DFT results

compound & space group & functional & remark & result \\
\hline
CuAu-ordered GaAlAs2 & P-4m2 & HSE06 with spin–orbit coupling & - & undoped Seebeck coefficient (900 K) -454 μV/K \\
As1 Bi1 S3 & Pnma & HSE06 with spin–orbit coupling & - & undoped Seebeck coefficient (900 K) -393 μV/K \\
Mg1 O4 Pt1 Zn1 & Imma & r2SCAN with spin–orbit coupling & - & undoped Seebeck coefficient (900 K) -511 μV/K \\
K2 S3 Ti1 & C2/c & r2SCAN with spin–orbit coupling & - & undoped Seebeck coefficient (900 K) 128 μV/K \\
Cd2 O1 S1 & Cmc2$_{1}$ & r2SCAN with spin–orbit coupling & The undoped crystal's own electrons and holes change the coefficient by 10 μV/K or more up to 10¹⁸ per cm³ at 600 K and up to 10¹⁹ at 900 K, and the second set's often at heavier doping and lower temperature too. Those values, of which some even have their sign reversed, hang on the gap, and on giving electrons and holes the same relaxation time. r2SCAN usually makes a gap too narrow. HSE06 gives these bands a gap of 1.06 eV & undoped Seebeck coefficient (a, 300 K) -172 μV/K; undoped Seebeck coefficient (a, 600 K) -4 μV/K; undoped Seebeck coefficient (a, 900 K) 47 μV/K; undoped Seebeck coefficient (b, 300 K) -728 μV/K; undoped Seebeck coefficient (b, 600 K) -367 μV/K; undoped Seebeck coefficient (b, 900 K) -261 μV/K \\
Ba1 Bi4 O12 Sr3 & P1 & r2SCAN with spin–orbit coupling & The undoped crystal's own electrons and holes change the coefficient by 10 μV/K or more up to 10¹⁸ per cm³ at 600 K and up to 10¹⁹ at 900 K, and the second set's often at heavier doping and lower temperature too. Those values, of which some even have their sign reversed, hang on the gap, and on giving electrons and holes the same relaxation time. r2SCAN usually makes a gap too narrow. HSE06 gives these bands a gap of 0.96 eV & undoped Seebeck coefficient (best conducting, 300 K) -176 μV/K; undoped Seebeck coefficient (best conducting, 600 K) -151 μV/K; undoped Seebeck coefficient (best conducting, 900 K) -138 μV/K; undoped Seebeck coefficient (second, 300 K) -382 μV/K; undoped Seebeck coefficient (second, 600 K) -118 μV/K; undoped Seebeck coefficient (second, 900 K) -88 μV/K \\
Sb2 Zn1 & P2$_{1}$/c & r2SCAN with spin–orbit coupling & The undoped crystal's own electrons and holes change the coefficient by 10 μV/K or more up to 10¹⁸ per cm³ at 600 K and up to 10¹⁹ at 900 K, and the second set's often at heavier doping and lower temperature too. Those values hang on the gap, and on giving electrons and holes the same relaxation time. r2SCAN usually makes a gap too narrow. HSE06 gives these bands a gap of 0.80 eV & undoped Seebeck coefficient (300 K) -33 μV/K; undoped Seebeck coefficient (600 K) 29 μV/K; undoped Seebeck coefficient (900 K) 25 μV/K \\
Cu2 S1 Se3 Sn1 Zn1 & Cm & r2SCAN with spin–orbit coupling & The undoped crystal's own electrons and holes change the coefficient by 10 μV/K or more up to 10¹⁹ per cm³ at 300 K, up to 10²⁰ at 600 K and up to 10²⁰ at 900 K, and the second set's often at heavier doping and lower temperature too. Those values, of which some even have their sign reversed, hang on the gap, and on giving electrons and holes the same relaxation time. r2SCAN usually makes a gap too narrow. HSE06 gives these bands a gap of 0.68 eV & undoped Seebeck coefficient (300 K) -75 μV/K; undoped Seebeck coefficient (600 K) -62 μV/K; undoped Seebeck coefficient (900 K) -60 μV/K \\
O1 Tl2 & R$\bar{3}$m & HSE06 with spin–orbit coupling & - & undoped Seebeck coefficient (600 K) -202 μV/K; undoped Seebeck coefficient (900 K) -163 μV/K \\
Bi1 Sc1 Se3 & P2$_{1}$/m & r2SCAN with spin–orbit coupling & The undoped crystal's own electrons and holes change the coefficient by 10 μV/K or more up to 10¹⁸ per cm³ at 600 K and up to 10¹⁹ at 900 K, and the second set's often at heavier doping and lower temperature too. Those values hang on the gap, and on giving electrons and holes the same relaxation time. r2SCAN usually makes a gap too narrow. HSE06 gives these bands a gap of 0.84 eV & undoped Seebeck coefficient (best conducting, 300 K) 117 μV/K; undoped Seebeck coefficient (best conducting, 600 K) 18 μV/K; undoped Seebeck coefficient (best conducting, 900 K) -27 μV/K; undoped Seebeck coefficient (second, 300 K) -475 μV/K; undoped Seebeck coefficient (second, 600 K) -168 μV/K; undoped Seebeck coefficient (second, 900 K) -88 μV/K \\
Cu2 Rb1 Ta1 Te4 & Ama2 & HSE06 with spin–orbit coupling & - & undoped Seebeck coefficient (a, 900 K) 680 μV/K; undoped Seebeck coefficient (b, 900 K) 472 μV/K; undoped Seebeck coefficient (c, 900 K) 239 μV/K \\
Cl7 Nb3 Te1 & P$\bar{3}$m1 & r2SCAN with spin–orbit coupling & The undoped crystal's own electrons and holes change the coefficient by 10 μV/K or more up to 10¹⁸ per cm³ at 600 K and up to 10²⁰ at 900 K, and the second set's often at heavier doping and lower temperature too. Those values, of which some even have their sign reversed, hang on the gap, and on giving electrons and holes the same relaxation time. r2SCAN usually makes a gap too narrow. HSE06 gives these bands a gap of 1.57 eV; The holes are so heavy that they may hop rather than move in bands, which the calculation assumes & undoped Seebeck coefficient (900 K) -157 μV/K \\